According to r2SCAN meta-GGA, Ru2SmCP [No. 63] has an imaginary part of the dielectric constant due to interband transitions at 0.5 eV of 35, an imaginary part of the dielectric constant due to interband transitions at 0.75 eV of 31, an imaginary part of the dielectric constant due to interband transitions at 1 eV of 31, an imaginary part of the dielectric constant due to interband transitions at 1.25 eV of 28, an imaginary part of the dielectric constant due to interband transitions at 1.5 eV of 26 and an imaginary part of the dielectric constant due to interband transitions at 2 eV of 18.
At the r2SCAN meta-GGA level, Sn3Ni4La2Sb [No. 115] shows an imaginary part of the dielectric constant due to interband transitions at 3 eV of 11 and an imaginary part of the dielectric constant due to interband transitions at 5 eV of 7.9.
According to r2SCAN meta-GGA, Al3ZnPd [No. 64] has an imaginary part of the dielectric constant due to interband transitions at 3 eV of 14 and an imaginary part of the dielectric constant due to interband transitions at 5 eV of 4.2.
According to r2SCAN meta-GGA, Ni2Ge [No. 59] has an imaginary part of the dielectric constant due to interband transitions at 3 eV of 9.5 and an imaginary part of the dielectric constant due to interband transitions at 5 eV of 9.4.
At the r2SCAN meta-GGA level, ordered MgIn0.25Ga3.75 [No. 123] shows an imaginary part of the dielectric constant due to interband transitions at 0.5 eV of 199, an imaginary part of the dielectric constant due to interband transitions at 0.75 eV of 149, an imaginary part of the dielectric constant due to interband transitions at 1 eV of 115, an imaginary part of the dielectric constant due to interband transitions at 1.25 eV of 65, an imaginary part of the dielectric constant due to interband transitions at 1.5 eV of 39 and an imaginary part of the dielectric constant due to interband transitions at 2 eV of 19.
According to r2SCAN meta-GGA, ordered Zr0.5Ti0.5Fe [No. 123] has an imaginary part of the dielectric constant due to interband transitions at 3 eV of 18 and an imaginary part of the dielectric constant due to interband transitions at 5 eV of 9.7.
According to r2SCAN meta-GGA, PrLiGe [No. 189] has an imaginary part of the dielectric constant due to interband transitions at 0.5 eV of 15, an imaginary part of the dielectric constant due to interband transitions at 0.75 eV of 14, an imaginary part of the dielectric constant due to interband transitions at 1 eV of 13, an imaginary part of the dielectric constant due to interband transitions at 1.25 eV of 13, an imaginary part of the dielectric constant due to interband transitions at 1.5 eV of 17 and an imaginary part of the dielectric constant due to interband transitions at 2 eV of 24.
At the r2SCAN meta-GGA level, Y3Rh2PtZn3 [P-62m] shows an imaginary part of the dielectric constant due to interband transitions at 3 eV of 13 and an imaginary part of the dielectric constant due to interband transitions at 5 eV of 5.5.